Crystal; Space group; Case; Method; Remark; Result
Pd5Se; C2/m, #12; -; DFT-r2SCAN; -; "mean ε2 of the transitions between bands from 800 to 2500 nm 45.8; mean absorption of a small sphere in water from 700 to 1350 nm 4.1 μm² per μm³; mean absorption of a small sphere in water from 400 to 700 nm 16.5 μm² per μm³"
CaHe2ZrF6; Fm-3m; -; PET-MAD-S 1.6 (machine-learned potential); -; lowest optical phonon at the zone centre (negative if imaginary) 32.84 cm⁻¹
SrCaSn(100) covered by Mg(10-10); -; -; r2SCAN+rVV10; this method failed a lab check: work of separation; work of separation 0.939 J/m²
Cr6Pt; C2/m, #12; -; DFT-r2SCAN; -; formation energy -0.11 eV/atom
orthorhombic SrTcO3; -; calculated at 600 K; DFT-r2SCAN; -; "cubic forces at classical thermal displacements percent of harmonic 21; four phonon percent of heat carrying phonons scattering 18; tunnelling percent of conductivity 23"
Sc3ZnB4; P-6m2, #187; -; DFT-r2SCAN; -; magnetic moment 0.00 μB/atom
CmRhIr; Imma, #74; -; DFT-r2SCAN; -; "unscreened plasma energy of free electrons 3.28 eV; least unscreened plasma energy over polarisations 3.21 eV; plasmonic quality −ε1/ε2 at 633 nm 0.34; sunlight absorbed by an opaque piece 35 %; daylight through a 10 nm film 16 %; mean interband ε2 from 800 to 2500 nm 62"
Ba2CuO3; Immm; -; r2SCAN+rVV10; -; "density 6.36 g/cm³; energy above competing phases -35 meV/atom; cohesive energy 5.09 eV/atom"